| formula | space group | case | theory | calculated electronic band gap [eV] | measured |
|---|---|---|---|---|---|
| AlSb | P63/mmc | +2% biaxial strain in the (0001) plane | rMS-RPBEl | 0.0 | unstrained AlSb (sphalerite, F-43m): band gap 1.58 eV (300 K, indirect) |
| Sr2AlGeAs | P21/m | (010) surface plane, 12.8 Å film | HISS | 0.8 | - |
| Sr2NF | Fd-3m | (001) surface plane, 5.3 Å film | hybrid DFT (HSE06) | 1.4 | - |
| Ta4NiIr7 | C2/m | - | hybrid DFT (HSE06) | 0.0 | - |